First-principles data

Na3In (I4/mmm, no. 139), at 6 GPa; PBE; theoretical energy band gap 0.00 eV
NiBe2Al (Fm-3m); PBE; theoretical energy band gap 0.00 eV
RhPt3Zn4 (I4/mmm, no. 139); r2SCAN; compression modulus 199 GPa
CsRbH2 (P4/mmm, no. 123); PBE+D4; electron band mass 0.48 m₀
Li4UO5 (I4/m); r²SCAN+rVV10; atomic volume 9.8 Å³ per atom
NaInO2 (sodium indate) (R-3m, no. 166); PBE; atomic volume 13.1 Å³ per atom
Sc3CNF2 (P21/m); r²SCAN+rVV10; formation energy from the elements -2.58 eV per atom
CuTe2I (P1, no. 1); r2SCAN; electron band mass 0.32 m₀
CePt2B2C (I4/mmm, no. 139); r2SCAN; atomic volume 13.2 Å³ per atom
KCrS2 (R-3m); G0W0@HSE06; minimum direct quasiparticle gap within a single spin channel (G_0W_0, HSE06 starting point) 3.61 eV; CBM exchange splitting (G0W0, HSE06 starting point) 0.26 eV; G₀W₀(HSE06) fundamental gap 3.38 eV; valence band edge spin splitting (HSE06+G0W0) 0.17 eV
half-Heusler ScNiSb (F-43m); PBEsol (remark: without LO-TO splitting); highest Γ-point phonon frequency 247 cm^-1
ZnAl2S4 (zinc thioaluminate) (I-42m, no. 121); PBEsol, fully quasi-harmonic; fully quasi-harmonic average linear thermal expansivity at 300 K using the PBEsol functional 7.0 ppm/°C